{"formula": "UAs", "sg": "R-3m", "xc": "DFT-r2SCAN", "absorption of a small sphere in water (400 to 700 nm) [μm²/μm³]": 12, "absorption of a small sphere in water (700 to 1350 nm) [μm²/μm³]": 8.5}
{"formula": "hexagonal strontium platinum gallium germanide Sr3PtGa3Ge2", "sg": "P-62m", "xc": "DFT-r2SCAN", "absorption of a small sphere in water (400 to 700 nm) [μm²/μm³]": 17, "absorption of a small sphere in water (700 to 1350 nm) [μm²/μm³]": 3.7}
{"formula": "Nb5W4", "sg": "I4/mmm", "xc": "DFT-r2SCAN", "absorption of a small sphere in water (400 to 700 nm) [μm²/μm³]": 11, "absorption of a small sphere in water (700 to 1350 nm) [μm²/μm³]": 4.2}
{"formula": "La4In3Ga", "sg": "P4/mmm", "xc": "DFT-r2SCAN", "absorption of a small sphere in water (400 to 700 nm) [μm²/μm³]": 18, "absorption of a small sphere in water (700 to 1350 nm) [μm²/μm³]": 4.0}
{"formula": "cubic intermetallic PuMgRuRh", "sg": "F-43m", "xc": "DFT-r2SCAN", "absorption of a small sphere in water (400 to 700 nm) [μm²/μm³]": 13, "absorption of a small sphere in water (700 to 1350 nm) [μm²/μm³]": 4.3}
{"formula": "tetragonal intermetallic HfPt5Zn2", "sg": "I4/mmm", "xc": "DFT-r2SCAN", "absorption of a small sphere in water (400 to 700 nm) [μm²/μm³]": 7.9, "absorption of a small sphere in water (700 to 1350 nm) [μm²/μm³]": 4.9}
{"formula": "tetragonal titanium indium antimonide Ti5In2Sb", "sg": "I4/mmm", "xc": "DFT-r2SCAN", "absorption of a small sphere in water (400 to 700 nm) [μm²/μm³]": 16, "absorption of a small sphere in water (700 to 1350 nm) [μm²/μm³]": 4.9}
{"formula": "orthorhombic zirconium iridium silicide Zr2Ir3Si4", "sg": "Cmce", "xc": "DFT-r2SCAN", "absorption of a small sphere in water (400 to 700 nm) [μm²/μm³]": 13, "absorption of a small sphere in water (700 to 1350 nm) [μm²/μm³]": 4.4}